Simulation summary

Br8HgNpTl2 [P2/m] | r2SCAN+U | Vzz(Tl): 2.69 ×10²¹ V/m²
Cr2NiO8Pb [P-3m1] | r2SCAN+U | Vzz(Cr): 1.52 ×10²¹ V/m² | Cr-site field-gradient asymmetry parameter: 0.00 | absolute value of the nuclear quadrupole coupling constant of chromium: 5.52 MHz | frequency of the uppermost Cr NQR line: 2.76 MHz
CrK3Pu3S8 [R-3m] | r2SCAN+rVV10 | Vzz(K): -2.19 ×10²¹ V/m² | K-site field-gradient asymmetry parameter: 0.07 | absolute value of the nuclear quadrupole coupling constant of potassium: 3.19 MHz | frequency of the uppermost K NQR line: 1.60 MHz | Vzz(Cr): -0.50 ×10²¹ V/m² | Cr-site field-gradient asymmetry parameter: 0.00
TlHgScF6 [P312] | DFT-r2SCAN | Vzz(F): 4.78 ×10²¹ V/m² | F-site field-gradient asymmetry parameter: 0.82
AuRhSc [P63/mmc] | DFT-r2SCAN | Vzz(Sc): 1.53 ×10²¹ V/m² | Sc-site field-gradient asymmetry parameter: 0.00 | absolute value of the nuclear quadrupole coupling constant of scandium: 8.15 MHz | frequency of the uppermost Sc NQR line: 1.75 MHz | Vzz(Rh): 7.80 ×10²¹ V/m² | Rh-site field-gradient asymmetry parameter: 0.00
AlC3Th3 [P4/mmm] | DFT-r2SCAN | Vzz(Al): -4.56 ×10²¹ V/m² | Al-site field-gradient asymmetry parameter: 0.00 | absolute value of the nuclear quadrupole coupling constant of aluminum: 16.2 MHz | frequency of the uppermost Al NQR line: 4.85 MHz
Na3Pu2SbTe6 [C2/m] | r2SCAN+rVV10 | Vzz(Sb): -3.95 ×10²¹ V/m² | Sb-site field-gradient asymmetry parameter: 0.07 | absolute value of the nuclear quadrupole coupling constant of antimony: 51.9 MHz | frequency of the uppermost Sb NQR line: 15.6 MHz
SSeV [R-3m] | r2SCAN+rVV10 | Vzz(V): -3.85 ×10²¹ V/m² | V-site field-gradient asymmetry parameter: 0.00 | absolute value of the nuclear quadrupole coupling constant of vanadium: 4.85 MHz | frequency of the uppermost V NQR line: 1.04 MHz | Vzz(Se): -13.3 ×10²¹ V/m² | Se-site field-gradient asymmetry parameter: 0.00
Hf2SnTa [P4/mmm] | DFT-r2SCAN | Vzz(Hf): -2.18 ×10²¹ V/m² | Hf-site field-gradient asymmetry parameter: 0.00 | absolute value of the nuclear quadrupole coupling constant of hafnium: 178 MHz | frequency of the uppermost Hf NQR line: 38.1 MHz | Vzz(Ta): 26.8 ×10²¹ V/m² | Ta-site field-gradient asymmetry parameter: 0.00
N2SiSr2 [Cmce] | DFT-r2SCAN | Vzz(Si): 7.97 ×10²¹ V/m² | Si-site field-gradient asymmetry parameter: 0.31
LaYIrGe2 [C2/m] | DFT-r2SCAN | Vzz(La): -11.1 ×10²¹ V/m² | La-site field-gradient asymmetry parameter: 0.26 | absolute value of the nuclear quadrupole coupling constant of lanthanum: 55.1 MHz | frequency of the uppermost La NQR line: 11.7 MHz | Vzz(Y): 3.73 ×10²¹ V/m² | Y-site field-gradient asymmetry parameter: 0.85
AgAl2CoIr2Ti2 [P-4m2] | DFT-r2SCAN | Vzz(Ti): -0.10 ×10²¹ V/m² | Ti-site field-gradient asymmetry parameter: 0.75 | absolute value of the nuclear quadrupole coupling constant of titanium: 0.621 MHz | frequency of the uppermost Ti NQR line: 0.125 MHz | Vzz(Co): 0.31 ×10²¹ V/m² | Co-site field-gradient asymmetry parameter: 0.00
CrIr9Nb2 [P4/mmm] | DFT-r2SCAN | Vzz(Nb): -0.59 ×10²¹ V/m² | Nb-site field-gradient asymmetry parameter: 0.00 | absolute value of the nuclear quadrupole coupling constant of niobium: 4.55 MHz | frequency of the uppermost Nb NQR line: 0.759 MHz | Vzz(Cr): 0.95 ×10²¹ V/m² | Cr-site field-gradient asymmetry parameter: 0.00
BaCsF6In [Imma] | DFT-r2SCAN | Vzz(Cs): 5.98 ×10²¹ V/m² | Cs-site field-gradient asymmetry parameter: 0.32 | absolute value of the nuclear quadrupole coupling constant of cesium: 0.496 MHz | frequency of the uppermost Cs NQR line: 0.105 MHz | Vzz(Ba): 12.1 ×10²¹ V/m² | Ba-site field-gradient asymmetry parameter: 0.73
Cl6IMoSe6 [P-1] | r2SCAN+U+rVV10 | Vzz(Mo): 13.2 ×10²¹ V/m² | Mo-site field-gradient asymmetry parameter: 0.40 | absolute value of the nuclear quadrupole coupling constant of molybdenum: 7.03 MHz | frequency of the uppermost Mo NQR line: 2.05 MHz | Vzz(I): 140 ×10²¹ V/m² | I-site field-gradient asymmetry parameter: 0.01
hcp cadmium | DFT-r2SCAN | Vzz(Cd): 11.5 ×10²¹ V/m² | Cd-site field-gradient asymmetry parameter: 0.00